Simulation summary

Compound; Symmetry; Theory; Result
RuZnLaSrO₆; Pc; r2SCAN; "field gradient Vzz (Sr) -4.24 ×10²¹ V/m²; field gradient's asymmetry (Sr) 0.62; quadrupole coupling size (Sr) 31.3 MHz; highest NQR line (Sr) 5.05 MHz; field gradient Vzz (La) -9.94 ×10²¹ V/m²; field gradient's asymmetry (La) 0.52"
WTiP₂; P3̄m1; r2SCAN; "field gradient Vzz (P) -1.12 ×10²¹ V/m²; field gradient's asymmetry (P) 0.00"
LaNi4Sn12; Im-3; r2SCAN; "field gradient Vzz (La) 0.00 ×10²¹ V/m²; field gradient Vzz (Ni) 0.38 ×10²¹ V/m²; field gradient's asymmetry (Ni) 0.00; quadrupole coupling size (Ni) 1.50 MHz; highest NQR line (Ni) 0.752 MHz; field gradient Vzz (Sn) 13.3 ×10²¹ V/m²"
Ti₄CN; P2/m; r2SCAN; "field gradient Vzz (C) 0.21 ×10²¹ V/m²; field gradient's asymmetry (C) 0.39; field gradient Vzz (N) -0.25 ×10²¹ V/m²; field gradient's asymmetry (N) 0.08; quadrupole coupling size (N) 0.122 MHz; highest NQR line (N) 0.094 MHz"
RhY₂Si; Amm2; r2SCAN; "field gradient Vzz (Rh) 7.40 ×10²¹ V/m²; field gradient's asymmetry (Rh) 0.08; field gradient Vzz (Si) -1.31 ×10²¹ V/m²; field gradient's asymmetry (Si) 0.16"
CrBi₂Tl₃Se₆; C2/m; r2SCAN+rVV10; "field gradient Vzz (Bi) 3.17 ×10²¹ V/m²; field gradient's asymmetry (Bi) 0.32; quadrupole coupling size (Bi) 32.4 MHz; highest NQR line (Bi) 5.35 MHz; field gradient Vzz (Cr) 1.20 ×10²¹ V/m²; field gradient's asymmetry (Cr) 0.10"
NiMgCaF₆; P3̄1c; r2SCAN+U; "field gradient Vzz (F) -5.12 ×10²¹ V/m²; field gradient's asymmetry (F) 0.86"
C₁₄H₁₀F₄I₂N₆; P2₁/c; r2SCAN+rVV10; "field gradient Vzz (I) 131 ×10²¹ V/m²; field gradient's asymmetry (I) 0.04; quadrupole coupling size (I) 2176 MHz; highest NQR line (I) 653 MHz"
U₂PS; R3̄m; r2SCAN; "field gradient Vzz (P) 1.12 ×10²¹ V/m²; field gradient's asymmetry (P) 0.00; field gradient Vzz (S) 0.04 ×10²¹ V/m²"
Ni₃Hf₂Si₄; Cmce; r2SCAN; "field gradient Vzz (Hf) -16.2 ×10²¹ V/m²; field gradient's asymmetry (Hf) 0.97; quadrupole coupling size (Hf) 1323 MHz; highest NQR line (Hf) 255 MHz"
AlZn₂Sr₂; C2/m; r2SCAN; "field gradient Vzz (Al) 1.28 ×10²¹ V/m²; field gradient's asymmetry (Al) 0.00; quadrupole coupling size (Al) 4.53 MHz; highest NQR line (Al) 1.36 MHz"
ZnRh₄Zr₃; R3̄m; r2SCAN; "field gradient Vzz (Zn) 0.16 ×10²¹ V/m²; field gradient's asymmetry (Zn) 0.00; quadrupole coupling size (Zn) 0.469 MHz; highest NQR line (Zn) 0.141 MHz"
In₃PtCa; Pnma; r2SCAN; "field gradient Vzz (Ca) 2.00 ×10²¹ V/m²; field gradient's asymmetry (Ca) 0.43; quadrupole coupling size (Ca) 1.97 MHz; highest NQR line (Ca) 0.414 MHz"
ZnPt₆Fe; P4/mmm; r2SCAN; "field gradient Vzz (Fe) 1.06 ×10²¹ V/m²; field gradient's asymmetry (Fe) 0.00; field gradient Vzz (Zn) 0.43 ×10²¹ V/m²; field gradient's asymmetry (Zn) 0.00; quadrupole coupling size (Zn) 1.26 MHz; highest NQR line (Zn) 0.379 MHz"
Ba2CaAu3Bi4; P-4m2; r2SCAN+rVV10; "field gradient Vzz (Ba) 3.57 ×10²¹ V/m²; field gradient's asymmetry (Ba) 0.51; quadrupole coupling size (Ba) 20.4 MHz; highest NQR line (Ba) 10.6 MHz; field gradient Vzz (Ca) -0.89 ×10²¹ V/m²; field gradient's asymmetry (Ca) 0.00"
CrMgNa₂H₆; P4/mmm; r2SCAN; "field gradient Vzz (Na) 0.01 ×10²¹ V/m²; field gradient Vzz (Mg) 0.90 ×10²¹ V/m²; field gradient's asymmetry (Mg) 0.00; quadrupole coupling size (Mg) 4.33 MHz; highest NQR line (Mg) 1.30 MHz; field gradient Vzz (Cr) -0.56 ×10²¹ V/m²"
ZnPtYLa; Amm2; r2SCAN; "field gradient Vzz (Zn) 4.54 ×10²¹ V/m²; field gradient's asymmetry (Zn) 0.23; quadrupole coupling size (Zn) 13.4 MHz; highest NQR line (Zn) 3.97 MHz"
Sn₂IrLa; Cmcm; r2SCAN; "field gradient Vzz (La) -9.80 ×10²¹ V/m²; field gradient's asymmetry (La) 0.89; quadrupole coupling size (La) 48.8 MHz; highest NQR line (La) 9.58 MHz; field gradient Vzz (Sn) 15.0 ×10²¹ V/m²; field gradient's asymmetry (Sn) 0.42"
Zr₄Sb₃; I4̄3d; r2SCAN; "field gradient Vzz (Zr) 3.25 ×10²¹ V/m²; field gradient's asymmetry (Zr) 0.00; quadrupole coupling size (Zr) 13.8 MHz; highest NQR line (Zr) 4.15 MHz; field gradient Vzz (Sb) 5.60 ×10²¹ V/m²; field gradient's asymmetry (Sb) 0.00"
MoCaBaF₇; P2₁/c; r2SCAN+U; "field gradient Vzz (Ba) 5.32 ×10²¹ V/m²; field gradient's asymmetry (Ba) 0.69; quadrupole coupling size (Ba) 30.3 MHz; highest NQR line (Ba) 16.3 MHz; field gradient Vzz (Ca) 1.79 ×10²¹ V/m²; field gradient's asymmetry (Ca) 0.67"
TlRuO4Cl; C2/m; r2SCAN+rVV10; "field gradient Vzz (Cl) 13.0 ×10²¹ V/m²; field gradient's asymmetry (Cl) 0.65; quadrupole coupling size (Cl) 25.6 MHz; highest NQR line (Cl) 13.7 MHz"
Mn₂Na₁₀O₉; P1̄; r2SCAN+U; "field gradient Vzz (Mn) -6.09 ×10²¹ V/m²; field gradient's asymmetry (Mn) 0.62; quadrupole coupling size (Mn) 48.6 MHz; highest NQR line (Mn) 13.7 MHz"
MgCuBaF₇; P2₁/c; r2SCAN; "field gradient Vzz (Ba) 5.72 ×10²¹ V/m²; field gradient's asymmetry (Ba) 0.78; quadrupole coupling size (Ba) 32.6 MHz; highest NQR line (Ba) 17.9 MHz; field gradient Vzz (Cu) -2.05 ×10²¹ V/m²; field gradient's asymmetry (Cu) 0.08"
CdCu₃K₄F₁₂; Im3̄m; r2SCAN+U; "field gradient Vzz (K) 1.44 ×10²¹ V/m²; field gradient's asymmetry (K) 0.01; quadrupole coupling size (K) 2.10 MHz; highest NQR line (K) 1.05 MHz; field gradient Vzz (Cu) 32.5 ×10²¹ V/m²; field gradient's asymmetry (Cu) 0.05"